| Compound | Space group | System | Functional | Remark | Result |
|---|---|---|---|---|---|
| ordered MgSe$_{0.5}$Te$_{0.5}$ | R3m | Bi-on-Se substitution, 1 out of 16 | rev-vdW-DF2 | - | total magnetic moment per cell 1.005 μB; largest on-site spin moment 0.294 μB |
| Co$_2$B$_2$O$_5$ | P$\bar{1}$ | F-on-O substitution (site 5 of 5), 1 out of 20 | TASK | - | total magnetic moment per cell 23 μB; largest on-site spin moment 2.738 μB |
| NaAg$_2$AlF$_6$ | R$\bar{3}$ | neutral H interstitial, 30-atom supercell | LMBJ | - | total magnetic moment per cell 1 μB; largest on-site spin moment 0.262 μB |
| In$_4$GaAl$_2$As$_7$ | R3m | neutral Al vacancy defect (site 2 of 2), 42-atom supercell | BEEF-vdW | doubtful | total magnetic moment per cell 0.038 μB; largest on-site spin moment 0.005 μB |
| MnPt$_3$O$_8$ | - | neutral O vacancy defect (next to 1 Mn and 2 Pt) in a sheet, 36-atom supercell | PBEsol | not the ground state | total magnetic moment per cell 9 μB; largest on-site spin moment 2.656 μB |
| MnFe$_2$Al | F$\bar{4}$3m | neutral Fe vacancy defect (next to 4 Fe and 4 Mn), 32-atom supercell | r2SCAN | doubtful: the cell may not be fully relaxed | total magnetic moment per cell 25.2 μB |
| Ni$_7$Zn | Fm$\bar{3}$m | neutral Ni vacancy defect (next to 10 Ni and 2 Zn), 32-atom supercell | HISS | doubtful: the cells may be in different spin or electronic states, so their differences needn't come from the stated change | total magnetic moment per cell 21.4 μB; largest on-site spin moment 0.930 μB |
| Nb$_3$Ni$_5$Sb$_5$ | C2 | Mn-on-Nb substitution (site 1 of 2), 1 out of 6 | r²SCAN+rVV10 | doubtful: the moment doesn't fit the electron count, so bands are partly filled on this k-mesh | total magnetic moment per cell 2.111 μB; largest on-site spin moment 3.784 μB |
| Ta2VO6 | P42/mnm | Te substituting for Ta, 25% Te | SCAN+rVV10 | not the ground state | total magnetic moment per cell 5 μB; largest on-site spin moment 2.279 μB |
| Pd$_7$Ni | Fm$\bar{3}$m | Pt-on-Ni substitution, 1 out of 4 | r2SCAN | doubtful | total magnetic moment per cell 13.9 μB |
| Rh$_3$Ni | Pm$\bar{3}$m | Zn-on-Ni substitution, 1 out of 8 | HSE12s | doubtful | total magnetic moment per cell 23.39 μB |
| trirutile NiTa$_2$O$_6$ | - | Ga-on-Ni substitution, 1 out of 4 | EV93 | - | total magnetic moment per cell 5.004 μB; largest on-site spin moment 1.449 μB |
| CsKIn2I4 | P2/m | neutral Cs vacancy, 32-atom cell | LDA | - | total magnetic moment per cell 0.999 μB; largest on-site spin moment 0.364 μB |
| cubic CsFeF$_3$ | - | neutral H interstitial, 35-atom supercell | HSE06 | - | total magnetic moment per cell 29 μB; largest on-site spin moment 3.624 μB |
| NiBiAsO$_5$ | P$\bar{1}$ | neutral antisite Ni on the As sublattice, 32-atom supercell | LDA | - | total magnetic moment per cell 8.995 μB; largest on-site spin moment 1.532 μB |
| CaWO$_4$ | C2/c | Hf-on-Ca substitution, 1 out of 4 | PBEsol | doubtful: it relaxed to a cell whose proportions differ from the given one's by over 8% | total magnetic moment per cell 0.889 μB; largest on-site spin moment 0.390 μB |
| YHfCoAs$_2$ | P6$_3$mc | neutral antisite As on the Co sublattice, 30-atom supercell | PBEsol+SOC | doubtful: the moment doesn't fit the electron count, so bands are partly filled on this k-mesh | total magnetic moment per cell 0.915 μB; largest on-site spin moment 0.302 μB; maximum absolute local orbital moment 0.026 μB |
| NaSnF$_2$Cl | P2$_1$/m | neutral Cl vacancy defect, 30-atom supercell | r2SCAN | - | total magnetic moment per cell 1 μB; largest on-site spin moment 0.107 μB |
| ordered Sc$_{0.625}$Al$_{0.375}$N | R$\bar{3}$m | C-on-N substitution (site 3 of 4), 4.17% C doping | SOGGA | doubtful: the moment doesn't fit the electron count, so bands are partly filled on this k-mesh | total magnetic moment per cell 0.506 μB; largest on-site spin moment 0.113 μB |
| AgNi$_2$AsO$_6$ | R3 | neutral As vacancy defect, 40-atom supercell | PBEsol | - | total magnetic moment per cell 7.074 μB; largest on-site spin moment 1.378 μB |
| Zn7SeTe6 | R3m | Sb substituting for Te (site 4 of 6), 1 in 18 | PBEsol | doubtful | total magnetic moment per cell 0.248 μB; largest on-site spin moment 0.032 μB |
| AgNCO | Cmcm | Cr-on-Ag substitution, 1 out of 8 | r²SCAN+rVV10 | - | total magnetic moment per cell 4.906 μB; largest on-site spin moment 3.600 μB |
| Ca$_3$Co$_2$O$_6$ | R$\bar{3}$c | Ir-on-Co substitution (site 1 of 2), 1 out of 8 | BLYP | - | total magnetic moment per cell 12 μB; largest on-site spin moment 2.693 μB |
| anatase (TiO$_2$) | - | Y-on-Ti substitution, 1 out of 18 | LDA | - | total magnetic moment per cell 0.999 μB; largest on-site spin moment 0.150 μB |